DFT results

r²SCAN+rVV10 shifted to the HSE06 gap predicts that KSrYCl6 in P-31c, No. 163 has a refractive index at 589 nm (across c) of 1.65 and a refractive index at 589 nm (along c) of 1.63.
r²SCAN gives La5AgGa4 in P4/mmm, No. 123 a field gradient Vzz (Ag) of -1.74 ×10²¹ V/m² and a field gradient's asymmetry (Ag) of 0.00.